DFT results

When CrRu2Si (Fm-3m) is calculated with DFT-r2SCAN (remark: not the ground state), the unit-cell volume is 204.0 Å³ and the number of formula units Z is 4.

We ran DFT-r2SCAN on trigonal Ge5 Si3 (P3m1) and found that its unit-cell volume is 173.2 Å³ and its number of formula units Z is 1.